Simulation summary

Within PET-OMat-S (machine-learned potential), MgCdHgSe<sub>3</sub> in P3m1 is found to have a unit cell volume (Z = 1) of 175.1 Å³.
WCoNi<sub>6</sub> in Fmmm was studied in r2SCAN (remark: doubtful), where its unit cell volume (Z = 4) equals 355.7 Å³ and its volume per atom equals 11.12 Å³.
Within optPBE-vdW, SiSbSe<sub>3</sub> in R-3 is found to have a cell volume (hexagonal axes, Z = 6) of 835.0 Å³.
Within r2SCAN, BaCaRh2H6 in P4mm is found to have a volume of the unit cell of 110.3 Å³ and a number of formula units Z of 1.
GeC<sub>4</sub> in R3m was studied in PET-OMat-S (machine-learned potential), where its volume of the conventional unit cell (hexagonal axes, Z = 6) equals 245.9 Å³.
LaRhZn<sub>2</sub>Al<sub>2</sub> in Cmmm was studied in PBEsol, where its cell volume equals 213.0 Å³, its number of atoms in the cell equals 12 and its volume per atom equals 17.75 Å³.
Within r2SCAN, Li2HgSiO4 in I-42m is found to have a unit cell volume (Z = 2) of 177.1 Å³ and a volume per atom of 11.07 Å³.
Within AM05, PbCaSn2O6 in P4/mmm is found to have a conventional cell volume of 135.9 Å³ and a number of atoms in the cell of 10.
TiPtSi<sub>2</sub> in Pmn2<sub>1</sub> was studied in PET-OMat-S (machine-learned potential), where its cell volume (8 atoms) equals 124.6 Å³.
hafnium silicate in I4<sub>1</sub>/amd was studied in PBEsol, where its cell volume equals 256.6 Å³ and its number of atoms in the cell equals 24.
Within GFN1-xTB (tight binding), hexagonal diamond silicon in P6<sub>3</sub>/mmc is found to have a unit cell volume of 88.10 Å³, a number of atoms in the cell of 4 and a volume per atom of 22.02 Å³.
Within PBEsol, M-type LuTaO4 in C2/c is found to have a cell volume of 282.2 Å³ and a number of formula units Z of 4.